DFT results

According to DFT (r2SCAN), Ni2Pd3Cu2Au [P-4m2] has a volume of the unit cell (Z = 1) of 107.2 Å³ and a volume per atom of 13.40 Å³.